Computed values

r2SCAN+D3(BJ)-ATM gives trigonal calcium magnesium phosphide CaMg$_5$P$_4$ (space group P$\bar{3}$m1, No. 164) (ε$_{biax}$ = +0.8% in the (0001) plane) an average high-frequency dielectric constant of 7.434, an isotropically averaged refractive index n(λ → ∞) of 2.727 and a n$_e$ − n$_o$ of 0.076.
r2SCAN+SOC predicts that trigonal HgRbAsCl$_6$ (space group P312, No. 149) has a valence-band spin splitting Δ$_v$ of 6 meV and a conduction-band spin splitting of 0.00 meV.
r2SCAN+U gives monoclinic silver mercury nickel fluoride AgHgNiF$_6$ (space group C2/c, No. 15) a convex hull distance ΔE$_{hull}$ of 55 meV/atom, a D$_{calc}$ of 6.40 g/cm3 and a formation energy with SOC of -1.704 eV per atom.
r2SCAN+rVV10 gives monoclinic silver indium selenide AgIn$_5$Se$_8$ (space group C2, No. 5) a centre of gravity of the occupied Se 4p states with respect to the top of the valence band of -2.70 eV.
DFT (r2SCAN) predicts that monoclinic calcium yttrium rhodium germanide CaYRhGe$_2$ (space group C2/m, No. 12) has a formation energy per atom of -0.9 eV per atom.
DFT (r2SCAN) predicts that rhombohedral NaAsF6 (space group R-3) has a shear modulus of elasticity of 10.4 GPa, a Young's modulus of 23.9 GPa, a Poisson's ratio (μ) of 0.16, a D$_{calc}$ of 3.24 g/cm3, a bulk modulus (K) of 10.4 GPa and an A^U of 6.3.
DFT (r2SCAN) gives rhombohedral CsGeCl3 (space group R3m) a calculated band gap E$_g$ of 2.4 eV.
DFT (r2SCAN) gives orthorhombic LiH$_2$AsO$_4$ (space group Pna2$_1$, No. 33) (T/K = 300) a cubic anharmonic force as a percentage of the harmonic force at classical thermal displacements of 18, a % of heat-carrying phonon scattering from 4ph processes of 31 and an off-diagonal contribution to lattice thermal conductivity in percent of 30.
DFT (r2SCAN) predicts that Na2ScInS4 (space group P2/m) has a calculated band gap E$_g$ of 1.8 eV.
PET-MAD, on structures that it relaxed and DFT didn't predicts that Cu(111) surface (remark: on (111)) has an energy barrier for dissociating gaseous H$_2$ on the surface from a machine learning force field (MLFF), with structures optimised by the same model of 0.30 eV, a H$_2$ dissociation TS energy from a machine-learning potential on structures it optimized of 0.30 eV and a MLIP energy of adjacent coadsorbed H$_2$ fragments (MLIP-relaxed structures) of -0.36 eV.
r2SCAN+rVV10 predicts that trigonal barium calcium antimonide BaCa$_2$Sb$_2$ (space group P$\bar{3}$m1, No. 164) has a m$_h$ (∥ ab) of 2.1 m_e and a m$_h$* along c of 0.42 m_e.
DFT (r2SCAN) gives monoclinic Ta-Rh-Pt compound Ta$_2$RhPt$_6$ (space group C2/m, No. 12) a mean Ta Bader volume of 11.8 Å^3, a mean Rh Bader volume of 14.3 Å^3 and a mean Pt Bader volume of 16.9 Å^3.
r2SCAN+rVV10 predicts that monoclinic lanthanum bismuth sulfide LaBiS$_3$ (space group P2$_1$/m, No. 11) (T/K = 300) has an upper cut-off frequency enclosing 50% of the integrated spectral thermal conductivity κ(ω) of 38 1/cm and an upper cut-off frequency enclosing 90% of the integrated spectral thermal conductivity κ(ω) of 131 1/cm.
DFT (PBEsol) predicts that orthorhombic aluminum bismuth oxide AlBiO$_4$ (space group Cmcm, No. 63) has a lowest Γ-point phonon frequency excluding acoustic modes (imaginary reported as negative) of -132.2 1/cm.
DFT (r2SCAN) predicts that hexagonal dysprosium beryllium chromium sulfide Dy$_3$BeCrS$_7$ (space group P6$_3$, No. 173) (T/K = 300) has an upper cut-off frequency enclosing 50% of the integrated spectral thermal conductivity κ(ω) of 38 1/cm and an upper cut-off frequency enclosing 90% of the integrated spectral thermal conductivity κ(ω) of 156 1/cm.
r2SCAN+rVV10 gives monoclinic lithium protactinium bromide LiPaBr$_5$ (space group C2/c, No. 15) a V$_{zz}$(Li) of -0.041 ×10²¹ V/m², an asymmetry parameter of the electric field gradient at Li of 0.24, a magnitude of e²qQ/h at the Li site of 0.040 MHz and a highest Li NQR frequency of 0.020 MHz.
DFT (r2SCAN) predicts that monoclinic Mg-Pd-Bi compound Mg$_8$Pd$_2$Bi (space group C2/m, No. 12) has an unscreened plasma energy of the conduction electrons of 4.80 eV, a lowest of the three principal unscreened plasma energies of 4.34 eV, a lowest plasmon frequency of 11.65 eV, a Q$_{LSP}$ (−ε′/ε″) at 633 nm of 0.74, a solar absorptivity of the opaque material of 28 % and a T$_{vis}$ of a 10 nm film of 23 %.
r2SCAN+rVV10 predicts that a SrZnF$_4$(001)/Ge(100) stack has a work of separation of 0.502 J m⁻², a shortest interfacial contact distance of 2.05 Å and a dipole-induced potential shift at the interface of -1.06 eV.
DFT (r2SCAN) predicts that tetragonal Sr-Pt-Zn-Al compound Sr$_2$Pt$_4$ZnAl$_3$ (space group P$\bar{4}$m2, No. 115) has an abs. cross section per particle volume (small sphere in water, 400–700 nm) of 28 μm²/μm³ and an abs. cross section per particle volume (small sphere in water, 700–1350 nm) of 5.1 μm²/μm³.
r2SCAN+U gives FeW3(PO4)6 (space group P1) a bandgap pressure coefficient α$_P$ of 0.5 meV/GPa, a calculated bandgap volume deformation potential α$_V$ of -0.03 eV, a calculated direct-gap volume deformation potential a$_V$ of -0.06 eV, a relative change in magnetic moment per unit volumetric strain, (dM/M)/(dV/V) of 0.09 and a bulk modulus (K) of 59.1 GPa.
r2SCAN+rVV10 gives Gd(OH)2Br (space group P21/m) a magnetization M of 0.0 μ_B/atom.
DFT (PBEsol) predicts that LaCrS3 (space group R-3) has a formation energy per atom of -1.4 eV per atom.
DFT (r2SCAN) gives Zr3Al3C5 (space group P63/mmc) a first-neighbor distance r(Al–C) of 1.93 Å and a first-neighbor distance r(Zr–C) of 2.30 Å.
DFT (r2SCAN) predicts that La2NiSi (space group Amm2) has a La 5d PDOS per atom integrated over occupied states of 2.3, a normalized first moment of the occupied La 5d projected density of states about E$_F$ of -1.68 eV, a La 4f PDOS per atom integrated over occupied states of 0.2, a normalized first moment of the occupied La 4f projected density of states about E$_F$ of -1.26 eV, a Ni 3d PDOS per atom integrated over occupied states of 8.9 and a normalized first moment of the occupied Ni 3d projected density of states about E$_F$ of -1.81 eV.
r2SCAN+rVV10 with HSE06 band edges predicts that Te on Bi's site in BiSbTe3 (space group R3m) has a charge-state transition level (+/−) referenced to the VBM of 0.38 eV and a charge-state transition level (+/−) under the CBM of 0.26 eV.
the Bethe-Salpeter equation for an X-ray absorption spectrum (on r2SCAN's bands) gives ZnGe(PO4)2 (space group P3221) (element: P) a P K-edge XANES first-peak cross section (BSE) of 0.79 Mb.
DFT (r2SCAN) predicts that orthorhombic calcium nickel germanide CaNiGe$_2$(110) surface (space group Cmcm, No. 63) (top layer Ca, then Ge) has a work function of 3.2 eV.
hybrid DFT (HSE06) predicts that C3H2AgN3O2 (space group P21/c, monoclinic) has a calculated direct band gap of 2.75 eV and a calculated band gap including spin-orbit coupling of 2.72 eV.
DFT (r2SCAN) gives tetragonal Sc-Mg compound Sc$_4$Mg (space group I4/mmm, No. 139) an imaginary part of the interband dielectric function at 0.5 eV of 66, an imaginary part of the interband dielectric function at 0.75 eV of 47, an imaginary part of the interband dielectric function at 1 eV of 27, an imaginary part of the interband dielectric function at 1.25 eV of 21, an imaginary part of the interband dielectric function at 1.5 eV of 18 and an imaginary part of the interband dielectric function at 2 eV of 14.
r2SCAN with HSE06 band edges gives In vacancy in InGaN2 (space group I-42d) (remark: further charges may be stable) a charge-state transition level (3+/−) referenced to the VBM of 0.91 eV and a charge-state transition level (3+/−) under the CBM of 0.59 eV.
DFT (r2SCAN) gives Ca2HoTaO6 (space group P21/c) a first-neighbor distance r(Ta–O) of 1.98 Å, a first-neighbor distance r(Ho–O) of 2.22 Å and a first-neighbor distance r(Ca–O) of 2.32 Å.
DFT (r2SCAN) gives In4AlAs2Bi3 (space group Imm2) (on the lattice of In4AlAs2Sb3) an avg. NN distance r$_{NN}$ of 2.698 Å and an average distance from the Bi site to its 4 nearest neighbors of 2.806 Å.